First-principles data

1. Hf₂NbCN₂ in I4mm: PET-OMAD-S (machine-learned potential) volume of the conventional unit cell 136.3 Å³, number of atoms in the cell 12
2. CuBi in P6₃/mmc: PBE unit cell volume (Z = 2) 87.87 Å³
3. Li₂Pd₃Pt₉Cd₂ in Fmm2: PET-OMat-S (machine-learned potential) volume of the unit cell (64 atoms) 993.5 Å³
4. AgCd₂InS₄ in I-42m: PET-OMat-S (machine-learned potential) cell volume (16 atoms) 411.1 Å³
5. BeZnSe₂ in P-4m2: PET-OMAD-S (machine-learned potential) unit cell volume 78.06 Å³, number of atoms in the cell 4
6. Si2CO6 in C2: PBEsol volume of the conventional unit cell (Z = 2) 186.6 Å³, volume per atom 10.37 Å³
7. MoCu₂Ni in P4/mmm: PBEsol unit cell volume (4 atoms) 49.39 Å³, volume per atom 12.35 Å³
8. AuScPb₂ in Fm-3m: r2SCAN unit cell volume 383.8 Å³, number of atoms in the cell 16, volume per atom 23.98 Å³
9. MgCo₂Mn₂O₈ in Imm2: r2SCAN+U volume of the conventional unit cell (26 atoms) 264.7 Å³
10. Pb₆Hg₂TeSSe₆ in I4mm: SevenNet-0 (machine-learned potential) cell volume V (32 atoms) 936.6 Å³, volume per atom 29.27 Å³
11. Rb₂SnTe₅ in I4/mcm: r2SCAN+rVV10 unit cell volume 1168 Å³, number of atoms in the cell 32
12. ZnPtUO₆ in P312: HSE06 unit cell volume 108.7 Å³, number of atoms in the cell 9
13. Cu₂Al₂SeS₃ in C2: optB88-vdW volume of the conventional unit cell (16 atoms) 314.2 Å³
14. Ti₃SnO₈ in C222: r2SCAN+D3(BJ)-ATM cell volume 287.0 Å³, number of formula units Z 2, volume per atom 11.96 Å³
15. ScZrNi₂ in Fm-3m: GAM volume of the conventional unit cell (16 atoms) 266.8 Å³
16. Ba3Al2Si2 in Immm: r2SCAN cell volume 441.7 Å³, number of atoms in the cell 14, volume per atom 31.55 Å³
17. Ru₃Rh₅ in Pmm2: PBEsol unit cell volume 107.5 Å³, number of atoms in the cell 8
18. CuMoS2 in P1: r2SCAN+rVV10 cell volume V (16 atoms) 252.8 Å³
19. Zn₂SnSiN₄ in Pmn2₁: r2SCAN+rVV10 cell volume 186.4 Å³, number of formula units Z 2, volume per atom 11.65 Å³
20. SrMg₅Sb₄ in P-3m1: r2SCAN+rVV10 cell volume V 279.5 Å³, number of atoms in the cell 10
21. ZrCuAl2 in P4/mmm: SCAN+rVV10 cell volume 64.00 Å³, number of atoms in the cell 4
22. Ti₂Nb₃O₇(PO₄)₃ in P2/c: r2SCAN unit cell volume 623.2 Å³, number of atoms in the cell 54
23. Zn3CdS2SeTe in Cm: PBEsol unit-cell volume 749.9 Å³, number of formula units Z 4
24. cubic rubidium sulfide: PBE+D4 unit-cell volume (12 atoms) 469.5 Å³
25. BaPtP₂ in Cmcm: r2SCAN+rVV10 cell volume (Z = 4) 378.2 Å³
26. HfZrAl₃C₄ in P-6m2: PBEsol volume of the unit cell (Z = 2) 211.2 Å³
27. Pd₄AuB in C2/c: r2SCAN cell volume V 342.5 Å³, number of atoms in the cell 24, volume per atom 14.27 Å³
28. Mg4ZnO5 in I4/m: HSE06 unit-cell volume (20 atoms) 187.4 Å³, volume per atom 9.370 Å³
29. Na3Ag2AuC6 in C2/m: PBEsol unit cell volume 433.4 Å³, number of atoms in the cell 24
30. Ag₄ICl₃ in Pm-3m: r2SCAN unit cell volume 186.6 Å³, number of formula units Z 1, volume per atom 23.33 Å³
31. LiY(CN₂)₂ in Pbcn: r2SCAN volume of the conventional unit cell (Z = 4) 419.5 Å³, volume per atom 13.11 Å³
32. LaAgZn₂ in Fm-3m: PBEsol unit cell volume 318.3 Å³, number of formula units Z 4